First-principles data

Ag₂Mg₂AsO₆ in C2/m
functional: r²SCAN
Ag 4d partial density of states at the Fermi level per eV per Ag atom: 0.47
As 4s partial density of states at the Fermi level per eV per As atom: 0.001
As 4p partial density of states at the Fermi level per eV per As atom: 0.005
O 2p partial density of states at the Fermi level per eV per O atom: 0.23